Simulation summary

We ran r²SCAN on La2PdAl3 (space group R-3m) and found that its C11 is 135 GPa, its C12 is 45.3 GPa, its C13 is 54.8 GPa, its C33 is 136 GPa, its C44 is 41.6 GPa and its C14 is -6.9 GPa.
When Zr3Ni8Zn (space group R3m) is calculated with r²SCAN, the C11 is 299 GPa, the C12 is 132 GPa, the C13 is 116 GPa, the C33 is 306 GPa, the C44 is 66.3 GPa and the C14 is -8.6 GPa.
When Ba3SnS4 (space group Pmm2) is calculated with r²SCAN+rVV10 and r²SCAN, the C44 is 4.4 GPa, the C55 is 41.9 GPa and the C66 is 17.7 GPa.
When Ba5Al5Bi (space group P-6m2) is calculated with r²SCAN, the C11 is 62.2 GPa, the C12 is 15.9 GPa, the C13 is 14.3 GPa, the C33 is 65.1 GPa and the C44 is 17.6 GPa.
We ran r²SCAN on zinc sulphide (space group P3m1) and found that its C11 is 130 GPa, its C12 is 59.9 GPa, its C13 is 45.1 GPa, its C33 is 147 GPa, its C44 is 30.6 GPa and its C14 is 0.0 GPa.
When RuIrPdPt (space group P4mm) is calculated with r²SCAN, the C11 is 536 GPa, the C12 is 133 GPa, the C13 is 195 GPa, the C33 is 403 GPa, the C44 is 133 GPa and the C66 is 119 GPa.
When C12H24CdCl6N4O2 (space group P-1) is calculated with r²SCAN+rVV10, the C45 is -3.0 GPa, the C46 is -1.6 GPa and the C56 is -1.7 GPa.
We ran r²SCAN on SrMgCuGe2 (space group I-4m2) and found that its C11 is 118 GPa, its C12 is 33.6 GPa, its C13 is 35.2 GPa, its C33 is 123 GPa, its C44 is 53.1 GPa and its C66 is 38.2 GPa.
When La4Au3Ge (space group Pmm2) is calculated with r²SCAN, the C11 is 95.4 GPa, the C12 is 56.0 GPa, the C13 is 52.9 GPa, the C22 is 92.3 GPa, the C23 is 53.2 GPa and the C33 is 94.9 GPa.
We ran r²SCAN on Sr5Ru2N7 (space group P-1) and found that its C44 is 35.4 GPa, its C55 is 31.5 GPa, its C66 is 42.2 GPa, its C14 is -4.0 GPa, its C15 is -8.4 GPa and its C16 is -6.9 GPa.
We ran r²SCAN on LaIr2Ga5 (space group Immm) and found that its C11 is 154 GPa, its C12 is 85.1 GPa, its C13 is 55.0 GPa, its C22 is 153 GPa, its C23 is 83.9 GPa and its C33 is 145 GPa.
We ran r²SCAN on Cu2ZnAlSe4 (space group I-42m) and found that its C11 is 87.9 GPa, its C12 is 61.5 GPa, its C13 is 59.9 GPa, its C33 is 94.1 GPa, its C44 is 35.3 GPa and its C66 is 26.9 GPa.
When Ba2ZrWO6 (space group I4/mmm) is calculated with r²SCAN+U, the C11 is 313 GPa, the C12 is 123 GPa, the C13 is 90.5 GPa, the C33 is 322 GPa, the C44 is 23.8 GPa and the C66 is 126 GPa.
We ran r²SCAN on Ca2ZnRhO6 (space group C2/m) and found that its C11 is 231 GPa, its C12 is 93.2 GPa, its C13 is 126 GPa, its C22 is 231 GPa, its C23 is 108 GPa and its C33 is 247 GPa.
When C14H32Br6P2Se (space group P-1) is calculated with r²SCAN+rVV10, the C45 is 1.3 GPa, the C46 is -0.6 GPa and the C56 is 0.6 GPa.
We ran r²SCAN on SrLaMg2Ru (space group P4/mmm) and found that its C11 is 76.4 GPa, its C12 is 10.2 GPa, its C13 is 21.2 GPa, its C33 is 136 GPa, its C44 is 16.4 GPa and its C66 is 9.3 GPa.